Calculated properties

Formula & Symmetry & System & Theory & Remark & Result \\
\hline
Bi2NiAlO6 (bismuth nickel aluminum oxide) & R3 & - & r2SCAN+U & - & rms vibrational amplitude of bismuth along a single axis at T = 298 K 0.071 Å; rms vibrational amplitude of nickel along a single axis at T = 298 K 0.067 Å; rms vibrational amplitude of aluminum along a single axis at T = 298 K 0.066 Å; rms vibrational amplitude of oxygen along a single axis at T = 298 K 0.080 Å \\
Y6AlGaSe4 (yttrium aluminum gallium selenide) & C2/m & - & PET-MAD-S 1.6 (machine-learned potential) & - & atomic volume 25.4 Å³ per atom \\
In5Ga2As7 (indium gallium arsenide) & P1 & point defect V(Ga)^{×} (site 2 of 2), 28-atom simulation cell, with respect to the elemental phases & r2SCAN & - & E_f 3.68 eV \\
RbPt2Se3 (rubidium platinum selenide) & R-3m & - & r2SCAN+rVV10 & - & E_hull 0.0 meV atom⁻¹; cohesive energy per atom 4.26 eV per atom; mass density 7.52 g/cm^3; formation enthalpy with spin-orbit coupling -0.705 eV per atom \\
TiN(001) bonded to anti-rutile-type Ti2N(111) & - & - & r2SCAN+rVV10 & - & work of interfacial separation per unit area 2.78 J/m²; work of adhesion (capped at twice the metal surface energy) 2.78 J/m²; angle of contact 56 degrees; interfacial distance 2.02 Å \\
strontium carbonate (SrCO3) & R3m & - & MACE-MPA-0 (machine-learned potential) & - & lowest zone-centre optic mode frequency (negative when imaginary) 48.56 cm-1 \\
NiPtBr6 & R-3 & - & vdW-DF-cx & not the ground state; doubtful: it includes the strain energy of another functional's geometry & formation enthalpy -0.48 eV per atom \\
NiAs-type scandium monotelluride & P6_3/mmc & point defect Mn(Sc), 1 out of 18 & MACE-MPA-0 (machine-learned potential) & - & energy of substitution 2.06 eV \\
Ni7B (nickel boride) & Cmcm & - & r2SCAN & - & mass density 8.85 g/cm^3; formation energy with respect to competing phases 61 meV atom⁻¹; cohesive energy per atom 4.90 eV per atom; density of states at the Fermi level 1.09 per eV per atom \\
Y7RuBr12 (yttrium ruthenium bromide) & R-3 & - & r2SCAN & - & Curie temp. 39 K; mean-field transition temperature TMF 65 K; Weiss constant θ 28 K; total magnon bandwidth W_mag 216 meV \\
MgNb5Ru6 intermetallic & Immm & - & r2SCAN & - & niobium 4d occupation number per atom 4.0; normalized first moment of the occupied Nb 4d projected density of states about EF -3.42 eV; ruthenium 4d occupation number per atom 7.3; normalized first moment of the occupied Ru 4d projected density of states about EF -3.29 eV \\
Ca2Au3ZnSn4 intermetallic & P-4m2 & - & r2SCAN & - & absorption cross section per unit volume of a small sphere in water from 400 to 700 nm 14 μm²/μm³; absorption cross section per unit volume of a small sphere in water from 700 to 1350 nm 6.2 μm²/μm³ \\